Computed values

Formula  Space group  Theory  Density of states at the Fermi level [per eV per atom]
BaSr₂LaRh  P4/mmm  r²SCAN  0.82
Sr₂MgZn₃Al₄  P4̄m2  r²SCAN  0.42
La₈Al₂Ge  C2/m  r²SCAN  0.84
Rh₃Si  Pnma  r²SCAN  0.53
Ba₂Zn  I4/mmm  r2SCAN+rVV10  1.07
TaCuZn₂  P4mm  r²SCAN  0.39
Nb4GeC2Sb  P-6m2  r²SCAN  0.56
Ni7Al12  P-1  r²SCAN  0.25